Within r2SCAN meta-GGA, Ag2CrF6Tl (space group P4/mnc) (remark: another spin order may be lower) is found to have a net moment of 3.0 μB/formula unit.

Li3PS4 (space group Pmn21) was studied in r2SCAN meta-GGA, where its net moment equals 0.00 μB/formula unit.

CoRh (space group R-3m) was studied in PW91 (remark: another spin order may be lower), where its net moment equals 2.18 μB/formula unit.

BaMgSn2Zn (space group P4/nmm) was studied in r2SCAN+rVV10, where its net moment equals 0.00 μB/formula unit.

AlIn2P3 (space group Imm2) was studied in HSE06 hybrid DFT, where its net moment equals 0.00 μB/formula unit.

Within HSE06+D3, AsIO2Pb (space group Cc) is found to have a net moment of 0.00 μB/formula unit.

FeO6PbRuSr (space group F-43m) was studied in DFT (PBE) (remark: doubtful; another spin order may be lower), where its net moment equals 6.88 μB/formula unit.

Within r2SCAN meta-GGA, Ga3La2Pd (space group Cm) is found to have a net moment of 0.00 μB/formula unit.

CrFe4Pd (space group F-43m) was studied in DFT (PBEsol) (remark: doubtful), where its net moment equals 5.82 μB/formula unit.

FMn2P (space group Pm) was studied in DFT (PBE), where its net moment equals 0.00 μB/formula unit.

Fe4GaO12Y3 (space group I-42d) was studied in r2SCAN+U, where its net moment equals 0.00 μB/formula unit.

Ga4In2O15Si3 (space group P21/m) was studied in HSEsol, where its net moment equals 0.00 μB/formula unit.

Co2IrTi3 (space group P-3m1) was studied in HSEsol, where its net moment equals 2.65 μB/formula unit.

α-MgNa2Pb was studied in r2SCAN+rVV10, where its net moment equals 0.00 μB/formula unit.

Within DFT (PBE), MgN2OZr2 (space group I4/mmm) is found to have a net moment of 0.00 μB/formula unit.

Ca5Zn2Sb (space group I4/mcm) was studied in r2SCAN meta-GGA, where its net moment equals 1.57 μB/formula unit.